tetragonal Al2At3 (space group I4_1/amd, #141) was studied in HSE06, where its cell volume V (20 atoms) equals 743.6 Å³.

Ta3Mo3C5N (space group P2) was studied in PBEsol, where its unit cell volume equals 127.5 Å³ and its number of atoms in the cell equals 12.

Within r2SCAN, monoclinic Ga2Al2N2AsP (space group P2, #3) is found to have a unit cell volume of 124.7 Å³ and a number of formula units Z of 1.

Within PBEsol, hexagonal lead telluride (PbTe) (space group P6_3/mmc, #194) is found to have a conventional cell volume of 135.7 Å³, a number of atoms in the cell of 4 and a volume per atom of 33.94 Å³.

Within PET-OMat-S (machine-learned potential), monoclinic Be2Ge2P3Bi (space group C2, #5) is found to have a unit cell volume of 321.2 Å³, a number of formula units Z of 2 and a volume per atom of 20.08 Å³.

orthorhombic dicobalt silicide (Co2Si) (space group Pnma, #62) was studied in PBE+D3, where its unit cell volume equals 123.4 Å³ and its number of formula units Z equals 4.

tetragonal Ba2TiTaO6 (space group P4/mmm, #123) was studied in PBE, where its cell volume V equals 135.7 Å³, its number of formula units Z equals 1 and its volume per atom equals 13.57 Å³.

Within r2SCAN, trigonal In2Al4N3As3 (space group P3m1, #156) is found to have a volume of the conventional unit cell (Z = 1) of 214.7 Å³.